Calculated properties

According to r2SCAN+D4, tetragonal TiIF3 (P4/nmm, #129) has a unit cell volume of 189.7 Å³, a number of atoms in the cell of 10 and a volume per atom of 18.97 Å³. According to PET-MAD-S 1.6+D3(BJ) (machine-learned potential), rhombohedral GaAlO3 (R-3, #148) has a unit cell volume (hexagonal axes) of 270.2 Å³, a number of atoms in the cell of 30 and a volume per atom of 9.008 Å³. According to DFT (LDA), trigonal NaAgPtF6 (P312, #149) has a unit cell volume of 122.2 Å³ and a number of atoms in the cell of 9. According to SevenNet-0 (machine-learned potential), hexagonal Mn2P (P-62m, #189) has a unit cell volume of 104.6 Å³ and a number of formula units Z of 3. According to DFT-r2SCAN, monoclinic Li5OsO5 (C2/m, #12) has a unit cell volume (Z = 2) of 205.0 Å³ and a volume per atom of 9.320 Å³. According to MACE-MPA-0 (machine-learned potential), orthorhombic ZrTi3O8 (Cmmm, #65) has a unit cell volume of 271.7 Å³ and a number of formula units Z of 2. At the rev-vdW-DF2 level, monoclinic HfSSe (Cm, #8) shows a unit cell volume (Z = 6) of 423.1 Å³. At the r2SCAN+D3(BJ) level, rhombohedral Ga3Al4Sb7 (R3m, #160) shows a unit cell volume (hexagonal axes) of 1208 Å³, a number of atoms in the cell of 42 and a volume per atom of 28.77 Å³. At the SevenNet-l3i5 (machine-learned potential) level, rhombohedral Cd6Sb3As (R-3m, #166) shows a unit cell volume (hexagonal axes) of 936.7 Å³ and a number of formula units Z of 3. At the optB86b-vdW level, NaLiCdO2 (P3m1) shows a unit cell volume (5 atoms) of 63.01 Å³. At the PBE+U level, orthorhombic Co2OF3 (Imma, #74) shows a unit cell volume of 272.4 Å³ and a number of atoms in the cell of 24. According to DFT-r2SCAN, rhombohedral BaCaF2 (R-3m, #166) has a unit cell volume (hexagonal axes) of 315.8 Å³ and a number of formula units Z of 3. According to DFT-r2SCAN, tetragonal NaBaAlF6 (P42/mmc, #131) has a unit cell volume of 265.7 Å³, a number of formula units Z of 2 and a volume per atom of 14.76 Å³. At the DFT-PBEsol level, orthorhombic BaCaPb (Pnma, #62) shows a unit cell volume (12 atoms) of 449.8 Å³ and a volume per atom of 37.49 Å³. According to DFT-PBEsol, AuGaTe2 (I-42d) has a unit cell volume (Z = 4) of 471.8 Å³. At the DFT-r2SCAN level, monoclinic Ag3MgF6 (P21/c, #14) shows a unit cell volume of 266.6 Å³ and a number of formula units Z of 2. At the r2SCAN+rVV10 level, monoclinic Pb2TiO6 (C2/c, #15) shows a unit cell volume of 461.9 Å³ and a number of atoms in the cell of 36. According to MACE-MPA-0 (machine-learned potential), Ga4SbSe3 (I4/mmm) has a unit cell volume of 349.4 Å³ and a number of formula units Z of 2. According to BEEF-vdW, Cr5Si3 (I4/mcm) has a unit cell volume (Z = 4) of 377.0 Å³ and a volume per atom of 11.78 Å³. According to DFT-PBEsol, rhombohedral Sr2CaGa3Ge3H3 (R3, #146) has a unit cell volume (hexagonal axes) of 649.2 Å³ and a number of formula units Z of 3. According to r2SCAN+rVV10, monoclinic Pb2Br3F (C2/m, #12) has a unit cell volume of 711.1 Å³, a number of atoms in the cell of 24 and a volume per atom of 29.63 Å³. At the r2SCAN+rVV10 level, orthorhombic La5Sn2P2 (Cmce, #64) shows a unit cell volume (36 atoms) of 1052 Å³. At the DFT (LDA) level, demicheleite-(Cl) (BiSCl) shows a unit cell volume (12 atoms) of 283.6 Å³. According to DFT-r2SCAN, rhombohedral Hf2V3Rh (R-3m, #166) has a unit cell volume (hexagonal axes) of 290.0 Å³, a number of formula units Z of 3 and a volume per atom of 16.11 Å³.